Simulation summary

Within r²SCAN, Ti2Rh3Ir3 in Pmmm is found to have a plasma frequency of 5.85 eV, a vF,rms of 5.17 ×10⁵ m/s, a bulk resistivity × electron mean free path of 8.13 ×10⁻¹⁶ Ω m², a plasma frequency along the direction where it is lowest of 5.13 eV, a largest principal value of ωp of 6.38 eV and a resistivity scaling figure of merit ρλ for the best axis of 7.01 ×10⁻¹⁶ Ω m². Within r²SCAN, Zr5Ru6Sb in Immm is found to have a plasma frequency of 2.74 eV, a vF,rms of 3.35 ×10⁵ m/s, a bulk resistivity × electron mean free path of 24.6 ×10⁻¹⁶ Ω m², a plasma frequency along the direction where it is lowest of 2.03 eV, a largest principal value of ωp of 3.25 eV and a resistivity scaling figure of merit ρλ for the best axis of 18.2 ×10⁻¹⁶ Ω m². La5TeS4 in Immm was studied in r2SCAN+rVV10, where its plasma frequency equals 4.79 eV, its vF,rms equals 6.47 ×10⁵ m/s, its bulk resistivity × electron mean free path equals 14.8 ×10⁻¹⁶ Ω m², its plasma frequency along the direction where it is lowest equals 4.47 eV, its largest principal value of ωp equals 5.13 eV and its resistivity scaling figure of merit ρλ for the best axis equals 13.3 ×10⁻¹⁶ Ω m². GaAlSn in P21/m was studied in r²SCAN, where its plasma frequency equals 8.89 eV, its vF,rms equals 12.3 ×10⁵ m/s, its bulk resistivity × electron mean free path equals 8.13 ×10⁻¹⁶ Ω m², its plasma frequency along the direction where it is lowest equals 7.52 eV, its largest principal value of ωp equals 9.84 eV and its resistivity scaling figure of merit ρλ for the best axis equals 6.62 ×10⁻¹⁶ Ω m².